First-principles data

## tetragonal Co2Ni2GePb (No. 99)
PBEsol+DMFT results
maximum long-time d-shell magnetic moment in the paramagnetic phase: 0.641 μ_B
maximum equal-time d-shell moment: 1.498 μ_B
m*/m_band: 1.796

## tetragonal TaTiPt2 (No. 123)
PBEsol+DMFT results
maximum long-time d-shell magnetic moment in the paramagnetic phase: 0.284 μ_B
maximum equal-time d-shell moment: 1.613 μ_B
m*/m_band: 1.141

## hexagonal LaPdAl (No. 187)
PBEsol+DMFT results
maximum long-time d-shell magnetic moment in the paramagnetic phase: 0.014 μ_B
maximum equal-time d-shell moment: 0.712 μ_B
m*/m_band: 1.004

## tetragonal ZrTi3Cu2Au6 (No. 107)
PBEsol+DMFT results
maximum long-time d-shell magnetic moment in the paramagnetic phase: 0.617 μ_B
maximum equal-time d-shell moment: 1.720 μ_B
m*/m_band: 1.538

## orthorhombic PdFeCo6 (No. 65)
PBEsol+DMFT results
maximum long-time d-shell magnetic moment in the paramagnetic phase: 2.162 μ_B
maximum equal-time d-shell moment: 2.567 μ_B

## tetragonal Ba2CoNi3P8 (No. 115)
PBEsol+DMFT results
maximum long-time d-shell magnetic moment in the paramagnetic phase: 0.198 μ_B
maximum equal-time d-shell moment: 1.366 μ_B
m*/m_band: 1.199

## Fe2CoPtNi8 (P2/m), Zn substituting for Fe, 1 in 4
PBEsol+DMFT results
maximum long-time d-shell magnetic moment in the paramagnetic phase: 2.462 μ_B
maximum equal-time d-shell moment: 2.711 μ_B

## monoclinic Ni3In4(0 0 1) surface (No. 12), 4.9 Å film
PBEsol+DMFT results
maximum long-time d-shell magnetic moment in the paramagnetic phase: 0.097 μ_B
maximum equal-time d-shell moment: 0.977 μ_B
m*/m_band: 1.300

## orthorhombic CrPt5 (No. 65)
PBEsol+DMFT results
maximum long-time d-shell magnetic moment in the paramagnetic phase: 3.152 μ_B
maximum equal-time d-shell moment: 3.481 μ_B

## tetragonal ZrNi2Si2 (No. 139), -2.25% biaxial strain in the (110) plane
PBEsol+DMFT results
maximum long-time d-shell magnetic moment in the paramagnetic phase: 0.051 μ_B
maximum equal-time d-shell moment: 0.961 μ_B
m*/m_band: 1.128

## orthorhombic Zr3FeN (No. 63)
PBEsol+DMFT results
maximum long-time d-shell magnetic moment in the paramagnetic phase: 0.360 μ_B
maximum equal-time d-shell moment: 1.821 μ_B

## trigonal Zr3CrSe8 (No. 164)
PBEsol+DMFT results
maximum long-time d-shell magnetic moment in the paramagnetic phase: 3.116 μ_B
maximum equal-time d-shell moment: 3.363 μ_B

## hexagonal Zr4NiGaN2 (No. 187), +0.75% biaxial strain in the (0001) plane
PBEsol+DMFT results
maximum long-time d-shell magnetic moment in the paramagnetic phase: 0.065 μ_B
maximum equal-time d-shell moment: 1.032 μ_B
m*/m_band: 1.044

## tetragonal Nb2SiSb3 (No. 115)
PBEsol+DMFT results
maximum long-time d-shell magnetic moment in the paramagnetic phase: 0.055 μ_B
maximum equal-time d-shell moment: 1.734 μ_B
m*/m_band: 1.068